| Crystal | Method | Result |
|---|---|---|
| molybdenum(110) on a palladium disulfide (001) substrate | r²SCAN+rVV10 | minimum atom–atom distance between film and substrate 2.34 angstrom; dipole-induced potential shift at the interface -0.12 eV |
| TaNi₃(001) on a selenium(10-10) substrate | r²SCAN+rVV10 | minimum atom–atom distance between film and substrate 2.27 angstrom; dipole-induced potential shift at the interface -0.03 eV |
| trigonal silica(01-11) on a cubic carbon(110) substrate | r²SCAN+rVV10 | minimum atom–atom distance between film and substrate 1.41 angstrom |
| boron arsenide (110) on a trigonal germanium dioxide (10-11) substrate | r²SCAN+rVV10 | minimum atom–atom distance between film and substrate 1.40 angstrom |
| R32 Ni3Se2(10-11) on I41md TaP(001) | r²SCAN+rVV10 | minimum atom–atom distance between film and substrate 2.44 angstrom |
| Hf₂Te(001) on a SrGa₄O₇(110) substrate | r²SCAN+rVV10 | minimum atom–atom distance between film and substrate 1.92 angstrom; dipole-induced potential shift at the interface 0.190 eV |
| magnesium(0001) on a boron phosphide (110) substrate | r²SCAN+rVV10 | minimum atom–atom distance between film and substrate 2.34 angstrom; dipole-induced potential shift at the interface -1.55 eV |
| dimolybdenum carbide (101) on a potassium oxide (110) substrate | r²SCAN+rVV10 | minimum atom–atom distance between film and substrate 1.89 angstrom; dipole-induced potential shift at the interface 3.94 eV |
| lithium bromide (100) on a silica(001) (I-42d) substrate | r²SCAN+rVV10 | minimum atom–atom distance between film and substrate 1.77 angstrom |
| Pm-3m MgAg(100) on Pnma LaYO3(100) | r²SCAN+rVV10 | minimum atom–atom distance between film and substrate 1.97 angstrom; dipole-induced potential shift at the interface 1.39 eV |
| Im-3m Ta(100) on I41/a CaMoO4(001) | r²SCAN+rVV10 | minimum atom–atom distance between film and substrate 2.04 angstrom; dipole-induced potential shift at the interface -0.0815 eV |
| P-4m2 AlInAs2(001) [zincblende (100)] on F-43m CdS(100), fit 2 | r²SCAN+rVV10 | d_min across the interface 2.40 angstrom |